First-principles data

At the r2SCAN+rVV10 level, NdHg(110) with a LaZn(110) overlayer shows a work of separation of 1.99 J/m^2, a shortest film–substrate distance of 3.23 Å and a contact potential of -0.250 eV.
At the r2SCAN meta-GGA level, the Mg-Nb pair (Mg_{Ti}–Nb_{Ti}) in anatase TiO2 (remark: the host may rearrange around Mg_Ti–Nb_Ti(+2); the host may rearrange around Mg_Ti(+1)) shows a binding energy E_b (isolated defects minus complex) for (Mg_{Ti}-Nb_{Ti})²⁺ from Mg_{Ti}¹⁺ + Nb_{Ti}¹⁺ of 0.00 eV.
At the r2SCAN meta-GGA level, CaIr4Ge6 in #121 shows a mean Bader charge on calcium atoms of 1.44 e, a mean Bader charge on iridium atoms of -0.94 e and a mean Bader charge on germanium atoms of 0.39 e.
According to r2SCAN+rVV10, TbScSb in #129 has a stiffness matrix element C11 of 125 GPa, a stiffness matrix element C12 of 61.1 GPa, a stiffness matrix element C13 of 39.2 GPa, a stiffness matrix element C33 of 162 GPa, a stiffness matrix element C44 of 42.5 GPa and a stiffness matrix element C66 of 69.8 GPa.